DFT results

We ran r²SCAN on Mo₁₃O₃₃ in C2 and found that its conventional cell volume (Z = 2) is 1207 Å³. We ran r2SCAN-L on AlPd₂ in Pnma and found that its volume of the conventional unit cell is 175.3 Å³ and its number of formula units Z is 4. We ran PBEsol on Cd₂Hg₂Mg₂STe₅ in C2 and found that its unit cell volume is 768.7 Å³ and its number of formula units Z is 2. When Al₂CaGa₄ in I4/mmm is calculated with r²SCAN, the cell volume V is 261.1 Å³, the number of formula units Z is 2 and the volume per atom is 18.65 Å³. When ErMg₈Sr₃ in P4̄m2 is calculated with PBEsol, the volume of the conventional unit cell (12 atoms) is 352.0 Å³. We ran RPBE on RbGeI3 in Pm-3m and found that its volume of the unit cell is 231.5 Å³ and its number of atoms in the cell is 5. When LaMg4Ge2 in P42/mnm is calculated with r²SCAN, the unit cell volume is 312.2 Å³, the number of atoms in the cell is 14 and the volume per atom is 22.30 Å³. We ran PBEsol on CN₄Ti₅ in I4/m and found that its unit-cell volume (Z = 2) is 188.2 Å³. We ran r2SCAN+rVV10 on BrZr in R3̄m and found that its unit cell volume (hexagonal axes, 12 atoms) is 301.1 Å³. We ran LDA on cubic CdS in F4̄3m and found that its cell volume (8 atoms) is 190.7 Å³. When β-CdO₄U is calculated with CHGNet 0.3.0+D3(BJ) (machine-learned potential), the cell volume V is 174.5 Å³ and the number of formula units Z is 2. We ran MACE-MPA-0+D3(BJ) (machine-learned potential) on Mg₂S₄SeZn₃ in Imm2 and found that its unit cell volume is 425.9 Å³ and its number of formula units Z is 2. When Br₃Cl₃FeRu in P3 is calculated with r2SCAN+U, the unit cell volume is 214.9 Å³, the number of formula units Z is 1 and the volume per atom is 26.86 Å³. When Ge₄Os₄Ru₄Ti₃V in P4̄3m is calculated with PBEsol, the cell volume V is 218.6 Å³, the number of formula units Z is 1 and the volume per atom is 13.66 Å³. We ran r2SCAN+rVV10 on CoNb₄S₉ in Cm and found that its cell volume (Z = 2) is 627.8 Å³. When SiTe₂ in Ibam is calculated with rev-vdW-DF2, the volume of the unit cell is 401.9 Å³ and the number of formula units Z is 4.